When NbCrGe [P$\bar{6}$2m] is calculated with DFT (PBE), the energy of formation is -0.3 eV/atom.